Calculated properties

Crystal  Space group  Method  Cell volume V (Z = 2) [Å³]
CuTi5TaO13  Cm, no. 8  HSE06  527.6